Simulation summary

Ag2CdSnTe4 [I-42m] by r²SCAN with spin-orbit coupling → r2SCAN+SOC band gap 0.00 eV